Computed values

HSE06 with r2SCAN's spin-orbit shift predicts that ZrNI on SnS has a calculated bandgap of SnS of 2.13 eV and a calculated bandgap of ZrNI of 1.17 eV.
HSE06 with r2SCAN's spin-orbit shift predicts that MoSi2N4 on MoTe2 has a calculated bandgap of MoTe2 of 1.367 eV and a calculated bandgap of MoSi2N4 of 2.396 eV.
HSE06 with r2SCAN's spin-orbit shift gives the 2D heterostructure SnSe/WS2 a calculated bandgap of WS2 of 2.04 eV and a calculated bandgap of SnSe of 1.51 eV.